| crystal | symmetry | functional | avg. Bader charge (Sr) [e] | avg. Bader charge (Ni) [e] | avg. Bader charge (Rh) [e] | avg. Bader charge (As) [e] |
|---|---|---|---|---|---|---|
| As$_{3}$NiRh$_{4}$Sr$_{2}$ | P$\bar{4}$m2 | r²SCAN | 1.39 | 0.03 | -0.47 | -0.31 |